Simulation summary

Within DFT (r2SCAN), AgInSnS4 (Imma) is found to have a S_vib(50 K) of 30.8 J/(mol K), a S_vib(100 K) of 81.9 J/(mol K), a S_vib(200 K) of 168.7 J/(mol K), a S_vib(298 K) of 230.3 J/(mol K), a S_vib(600 K) of 347.2 J/(mol K) and a S_vib(1000 K) of 435.4 J/(mol K).

Within DFT (r2SCAN), orthorhombic Pr₂ThS₅ (Pnma, orthorhombic) is found to have a S_vib(50 K) of 27.2 J/(mol K), a S_vib(100 K) of 86.4 J/(mol K), a S_vib(200 K) of 188.8 J/(mol K), a S_vib(298 K) of 260.0 J/(mol K), a S_vib(600 K) of 394.4 J/(mol K) and a S_vib(1000 K) of 495.2 J/(mol K).

K3NpO4(O2) (P21/c) was studied in DFT (r2SCAN), where its S_vib(50 K) equals 31 J/(mol K), its S_vib(100 K) equals 92 J/(mol K), its S_vib(200 K) equals 198 J/(mol K), its S_vib(298 K) equals 276 J/(mol K), its S_vib(600 K) equals 433 J/(mol K) and its S_vib(1000 K) equals 556 J/(mol K).

cubic Sc₃MgC (Pm3̄m, cubic) was studied in DFT (r2SCAN), where its S_vib(50 K) equals 5.5 J/(mol K), its S_vib(100 K) equals 29.0 J/(mol K), its S_vib(200 K) equals 82.5 J/(mol K), its S_vib(298 K) equals 124.0 J/(mol K), its S_vib(600 K) equals 205.0 J/(mol K) and its S_vib(1000 K) equals 267.5 J/(mol K).